Calculated properties

Formula  Symmetry  Theory  Remark  Total magnetic moment [μB/formula unit]
Ca2GaAl3O8  Pm, #6  r2SCAN meta-GGA  -  0.00
Mn5NiRhPd  Immm  r2SCAN meta-GGA  -  13.73
Cr2V3O6  C2, #5  r2SCAN+U  -  0.00
CeIrSi3  I4mm, #107  PBEsol+U  doubtful  0.19
VWO4  Pmn2_1, #31  TM  another spin order may be lower  1.49
La3Al3Si  Imm2  r2SCAN meta-GGA  -  1.14